Calculations on the (10-10) face of Cr2AlC MAX phase with r2SCAN meta-GGA yield a surface energy of 2.0 J/m2.
With r2SCAN meta-GGA, we obtain for YMgPd2Ga2 [P-3m1] a mean Bader basin volume (Y) of 16.2 Å³, a mean Bader basin volume (Mg) of 5.7 Å³, a mean Bader basin volume (Pd) of 24.9 Å³ and a mean Bader basin volume (Ga) of 19.1 Å³.
With vdW-DF-cx, we obtain for the neutral point defect Vac_Te (site 1 of 4) in ordered Hf0.5Zr0.5SeTe [Pm] (24-atom simulation cell, with respect to the elemental phases) (remark: doubtful: it includes the strain energy of another functional's geometry) a formation energy of 3.3 eV.
With r²SCAN+rVV10, we obtain for Na3PtSb2 [Immm] a width of hyperbolic range of 0.58 eV and a mean interband ε2 from 800 to 2500 nm of 3.6.